{"formula": "BaRh2Al5", "sg": "Immm", "xc": "r²SCAN", "modulus of rigidity [GPa]": 40.8, "Young's modulus E [GPa]": 93.9, "Poisson's ratio ν": 0.15, "density [g/cm³]": 4.99, "bulk modulus [GPa]": 36.8, "universal anisotropy": 1.2}
{"formula": "Ag7Au3Zn", "sg": "P3m1", "xc": "r²SCAN", "volume-normalized absorption cross section of a small nanosphere in water (400–700 nm) [μm²/μm³]": 38, "volume-normalized absorption cross section of a small nanosphere in water (700–1350 nm) [μm²/μm³]": 1.6}